First-principles data

With DFT (r2SCAN), we obtain for NaSrLaF6 [P3] a 5d orbital population per La atom (occupied states) of 0.9, an occupied La 5d band centre relative to the VBM of -1.78 eV, a 4f orbital population per La atom (occupied states) of 0.2, an occupied La 4f band centre relative to the VBM of -1.07 eV, a 2p orbital population per F atom (occupied states) of 5.7 and an occupied F 2p band centre relative to the VBM of -0.97 eV.
Calculations on SnPtBa [C2/m, #12] with DFT (r2SCAN) yield a 5p orbital population per Ba atom (occupied states) of 6.0, an occupied Ba 5p band center relative to the Fermi level of -13.99 eV, a 5d orbital population per Pt atom (occupied states) of 9.2, an occupied Pt 5d band center relative to the Fermi level of -3.23 eV, a 5s orbital population per Sn atom (occupied states) of 1.6 and an occupied Sn 5s band center relative to the Fermi level of -7.39 eV.
Calculations on VTa₃C₂As₂ [P3m1, #156] with DFT (r2SCAN) yield a 4s orbital population per As atom (occupied states) of 1.5, an occupied As 4s band center relative to the Fermi level of -12.25 eV, a 4p orbital population per As atom (occupied states) of 3.7 and an occupied As 4p band center relative to the Fermi level of -4.35 eV.
Calculations on Sn₄ZnPd₃Y₂ [P4̄m2, #115] with DFT (r2SCAN) yield a 5s orbital population per Sn atom (occupied states) of 1.4, an occupied Sn 5s band center relative to the Fermi level of -7.94 eV, a 5p orbital population per Sn atom (occupied states) of 3.0 and an occupied Sn 5p band center relative to the Fermi level of -3.15 eV.
Calculations on Sn₂Ni₃Hf₂ [R3m, #160] with DFT (r2SCAN) yield a 5d orbital population per Hf atom (occupied states) of 3.2, an occupied Hf 5d band center relative to the Fermi level of -2.89 eV, a 3d orbital population per Ni atom (occupied states) of 8.9, an occupied Ni 3d band center relative to the Fermi level of -2.27 eV, a 5s orbital population per Sn atom (occupied states) of 1.3 and an occupied Sn 5s band center relative to the Fermi level of -8.64 eV.
With DFT (r2SCAN), we obtain for TlPdDy [P6̄2m, #189] a 5d orbital population per Dy atom (occupied states) of 2.0, an occupied Dy 5d band center relative to the Fermi level of -2.37 eV, a 4d orbital population per Pd atom (occupied states) of 9.3, an occupied Pd 4d band center relative to the Fermi level of -3.23 eV, a 6s orbital population per Tl atom (occupied states) of 1.3 and an occupied Tl 6s band center relative to the Fermi level of -7.03 eV.
With DFT (r2SCAN), we obtain for Cr₂V₃B₆ [Cmmm, #65] a 3d orbital population per V atom (occupied states) of 3.9, an occupied V 3d band center relative to the Fermi level of -3.05 eV, a 3d orbital population per Cr atom (occupied states) of 5.2, an occupied Cr 3d band center relative to the Fermi level of -2.85 eV, a 2p orbital population per B atom (occupied states) of 2.6 and an occupied B 2p band center relative to the Fermi level of -5.46 eV.
With DFT (r2SCAN), we obtain for Cu₃Y₂Si [Fmmm, #69] a 4d orbital population per Y atom (occupied states) of 2.2, an occupied Y 4d band center relative to the Fermi level of -2.39 eV, a 3d orbital population per Cu atom (occupied states) of 9.7, an occupied Cu 3d band center relative to the Fermi level of -3.29 eV, a 3p orbital population per Si atom (occupied states) of 3.4 and an occupied Si 3p band center relative to the Fermi level of -2.69 eV.